Simulation summary

[HSE] rhombohedral NpEuO4 (space group R-3m, rhombohedral): calculated least direct gap = 2.24 eV
[HSE] perovskite BiSrO3: calculated least direct gap = 2.02 eV, calculated band gap with spin-orbit coupling = 1.06 eV
[GW (G₀W₀@HSE06)] CuPt-ordered InGaAs2 (space group R3m): calculated least direct gap = 0.70 eV, quasiparticle weight at valence top = 0.76, quasiparticle weight at conduction bottom = 0.78, calculated band gap with spin-orbit coupling = 0.60 eV, calculated least direct gap with spin-orbit coupling = 0.60 eV [measured: Ga0.5In0.5As (alloy, F-43m): band gap = 0.72 eV (polycrystal, 300 K, direct, n = 5e16 to 2.5e18 cm-3, photoconductivity), band gap = 0.75 eV]
[HSE] MgAl2O4 (space group P3m1): calculated least direct gap = 6.68 eV, calculated band gap with spin-orbit coupling = 6.67 eV
[HSE] monoclinic NiAl2O4 (nickel aluminate) (space group Cm, monoclinic): calculated least direct gap = 4.00 eV
[HSE] MgGe3Te4 (space group R3m): calculated least direct gap = 0.84 eV
[GLLB-SC] 2H-zinc sulfide, on the r2SCAN structure: calculated least direct gap = 3.72 eV [measured: band gap = 3.91 eV (2H, 2 K, gap at Gamma)]
[HSE] orthorhombic BeFrF3 (space group Pnma, orthorhombic): calculated least direct gap = 8.30 eV, calculated band gap with spin-orbit coupling = 7.96 eV, calculated least direct gap with spin-orbit coupling = 7.96 eV
[HSE] rhombohedral Al4InCuS8 (space group R3m, rhombohedral): calculated least direct gap = 2.02 eV, calculated band gap with spin-orbit coupling = 2.01 eV
[HSE] trigonal Np2AcRb3O9 (space group P-3m1, trigonal): calculated least direct gap = 3.61 eV
[r2SCAN+U] tetragonal MoFeO4Cl (space group P4/nmm, tetragonal): calculated least direct gap = 2.63 eV
[r2SCAN0] Li2BeCl4 (space group P-3m1): calculated least direct gap = 8.87 eV, density = 2.09 g/cm³, energy above competing phases = 11 meV/atom